| formula | space group | method | n(0) | electronic contribution to the dielectric constant | n at 589 nm | birefringence in the long-wavelength limit | refractive-index anisotropy at 589 nm | direct absorption onset at α = 1 μm⁻¹ [eV] |
|---|---|---|---|---|---|---|---|---|
| Hg$_{2}$P$_{2}$Se$_{6}$ | C2/c | r2SCAN+rVV10 shifted to the HSE06 gap | 2.91 | 8.44 | 3.39 | 0.456 | 0.673 | 2.05 |